formula & space group & system & functional & remark & result \\
\hline
LaFe2B6 & Immm & - & DFT (r2SCAN) & - & EFG V_zz (La) 16.7 ×10²¹ V/m²; EFG asymmetry parameter η at the La site 0.26; La quadrupolar coupling constant C_Q (absolute value) 83.3 MHz; highest nuclear quadrupole resonance frequency of lanthanum 17.7 MHz; EFG V_zz (Fe) -4.65 ×10²¹ V/m²; EFG asymmetry parameter η at the Fe site 0.91 \\
Sn2Ba & No. 164 & - & DFT (r2SCAN) & - & wavenumber shift per unit pressure of the highest-lying mode 4.9 cm-1/GPa; Grüneisen parameter γ_i of the highest-wavenumber mode 1.10; minimum mode Grüneisen parameter for frequencies at or above 50 cm-1 0.5; K 36 GPa \\
TaSc2Li5Sb16O32 & No. 21 & - & r2SCAN+rVV10 & - & heat of formation -1.88 eV atom⁻¹ \\
Eu2OsH6 & Fm-3m & - & DFT (r2SCAN) & - & heat of formation -0.67 eV atom⁻¹ \\
TlCs2As3P4 & No. 36 & - & r2SCAN+rVV10 & - & shear modulus μ 6 GPa; Young's modulus of elasticity 16 GPa \\
TiGe2N4 & No. 62 & - & r2SCAN+rVV10 & - & average volume per atom 12.1 Å³/atom \\
Pa2SbAs & No. 166 & - & r2SCAN+rVV10 & - & crystallographic density D_x 10.40 g/cm3; decomposition energy (negative if stable) 49 meV per atom; atomization energy per atom 5.75 eV atom⁻¹; electronic density of states at the Fermi level N(E_F) 1.13 per eV per atom \\
Ta2Mo2O11 & R-3m & electrons & HSE06 + spin-orbit coupling & - & (S²σ/τ)_max at T = 600 K subject to abs(S) ≥ 100 μV/K 12 ×10¹⁰ W/(m K² s) \\
GaSrSi & No. 187 & - & DFT (r2SCAN) & - & shear modulus μ 46.1 GPa; Young's modulus of elasticity 110 GPa; ν 0.19; crystallographic density D_x 4.30 g/cm3; B 56.6 GPa; A_U 0.21 \\
TiTlNa2Cl6 & No. 1 & - & r2SCAN+U+rVV10 & - & conduction-band effective mass 14.00 m_e \\
C6H20Cl2N4O4S & No. 15 & - & r2SCAN+rVV10 & - & ΔE_hull 286 meV per atom; atomization energy per atom 3.85 eV atom⁻¹; crystallographic density D_x 1.60 g/cm3 \\
wurtzstannite MnCu2GeS4 & - & at 300 K & DFT (r2SCAN) & - & 50% thermal conductivity accumulation frequency 40 cm^-1; 90% thermal conductivity accumulation frequency 66 cm^-1 \\
Sn2SeS & Pmn21 & - & HSE06 + spin-orbit coupling & - & intrinsic electron or hole concentration at 600 K 2.4e+15 per cm³; intrinsic electron or hole concentration at 900 K 1.2e+17 per cm³ \\
NbCaF7 (11-1) & No. 11 & top layer F, then 3 F, from the bulk band edges & hybrid DFT (HSE06) & - & surface ionisation energy 11.11 eV \\
YSrNO & No. 123 & - & TPSS & - & computed band gap 0.63 eV \\
HfGeAs & No. 129 & - & DFT (r2SCAN) & - & perceptual lightness L* 74; CIELAB a* (+ red, − green) -3; yellowness (b*) -1; C*_ab 3 \\
Sn6MgBa & No. 123 & - & DFT (r2SCAN) & - & EFG V_zz (Ba) -7.54 ×10²¹ V/m²; EFG asymmetry parameter η at the Ba site 0.00; Ba quadrupolar coupling constant C_Q (absolute value) 43.0 MHz; highest nuclear quadrupole resonance frequency of barium 21.5 MHz; EFG V_zz (Mg) -0.08 ×10²¹ V/m²; EFG asymmetry parameter η at the Mg site 0.00 \\
M'-TaTbO4 & - & - & DFT (r2SCAN) & - & Tb 5d orbital occupancy per atom 1.1; DOS-weighted average of E − E_VBM over occupied Tb 5d states -2.83 eV; Ta 5d orbital occupancy per atom 2.3; DOS-weighted average of E − E_VBM over occupied Ta 5d states -3.48 eV; O 2p orbital occupancy per atom 4.9; DOS-weighted average of E − E_VBM over occupied O 2p states -2.14 eV \\
Zr3Te2 & I4/mmm & - & optB86b-vdW & - & interlayer slip barrier per unit area 9.16 meV/Å^2; energy barrier for interlayer sliding at the more resistant gap if two exist 9.16 meV/Å^2 \\
211 MAX phase AlV2C & - & - & DFT (r2SCAN) & - & magnetization M 0.00 Bohr magnetons per atom \\
Co2NbMg (110) & No. 225 & 10.6 Å film & DFT (LDA) & - & WF 4.65 eV \\
V2Si2O7 & No. 2 & - & DFT (r2SCAN) & - & crystallographic density D_x 3.79 g/cm3; decomposition energy (negative if stable) 57 meV per atom; atomization energy per atom 6.30 eV atom⁻¹ \\
SbF3 & No. 62 & - & r2SCAN+rVV10 & - & B/G ratio 1.69; speed of sound (longitudinal) 2.86 km/s; transverse sound velocity 1.64 km/s; mean acoustic wave velocity 1.83 km/s; characteristic Debye temperature Θ 219 K; κ_ph,min 0.56 W/m·K \\
La2Pt4CuGe3 & P-4m2 & - & DFT (r2SCAN) & - & average volume of lanthanum atoms by Bader partitioning 20.8 Å³; average volume of platinum atoms by Bader partitioning 22.8 Å³; average volume of copper atoms by Bader partitioning 13.0 Å³; average volume of germanium atoms by Bader partitioning 15.4 Å³ \\
PdPrKO3 & No. 12 & conduction-band electrons & hybrid DFT (HSE06) & - & S at carrier concentration 1e+18 cm⁻³ and T = 300 K -613 uV/K; S at carrier concentration 1e+19 cm⁻³ and T = 300 K -415 uV/K; S at carrier concentration 1e+20 cm⁻³ and T = 300 K -221 uV/K; S at carrier concentration 1e+21 cm⁻³ and T = 300 K -45 uV/K \\
Mn2CuO4 & No. 74 & - & hybrid DFT (HSE06) & - & largest magnitude of the magnetisation integrated over one Mn-centred atomic sphere 3.43 Bohr magnetons; largest magnitude of the magnetisation integrated over one Cu-centred atomic sphere 0.17 Bohr magnetons \\
C7H16NPSi & No. 11 & - & r2SCAN+rVV10 & - & EFG V_zz (P) 8.56 ×10²¹ V/m²; EFG asymmetry parameter η at the P site 0.05 \\
Bi3GaIn2 & No. 8 & - & hybrid DFT (HSE06) & - & lowest q = 0 optical phonon frequency ν_opt (minus sign if imaginary) 20.73 cm^-1 \\
Nb6EuCs2Br18 & No. 148 & - & r2SCAN+rVV10 & - & incompressibility 25 GPa \\
Ti2MgO5 & No. 4 & - & DFT (r2SCAN) & signs depend on the cell's orientation & piezoelectric strain tensor component d14 1.0 pC/N; piezoelectric strain tensor component d16 -2.6 pC/N; piezoelectric strain tensor component d21 0.7 pC/N; piezoelectric strain tensor component d22 -1.0 pC/N; piezoelectric strain tensor component d23 -0.4 pC/N; piezoelectric strain tensor component d25 -1.3 pC/N \\
WOBr4 & No. 79 & Nb_W, in equilibrium with the phases into which the crystal would decompose & r2SCAN+rVV10 with HSE06 band edges & further charges may be stable & E_f(q = -1, E_F = E_VBM) 2.12 eV \\
Zn2SnGeN4 & I-4 & holes & r2SCAN + spin-orbit coupling & The undoped crystal's own electrons and holes change the coefficient by 10 μV/K or more up to 10¹⁸ per cm³ at 900 K, and the second set's often at heavier doping and lower temperature too. Those values hang on the gap, and on giving electrons and holes the same relaxation time. r2SCAN usually makes a gap too narrow. HSE06 gives these bands a gap of 2.03 eV & (PF/τ)_max (300 K) 26 ×10¹⁰ W/(m K² s); (PF/τ)_max (600 K) 65 ×10¹⁰ W/(m K² s); (PF/τ)_max (900 K) 96 ×10¹⁰ W/(m K² s) \\